Computed values

Compound & Symmetry & Theory & Computed bandgap [eV] \\
\hline
K$_{13}$Fe$_4$O$_{17}$ & P$\bar{1}$ & r2SCAN+U & 0.52 \\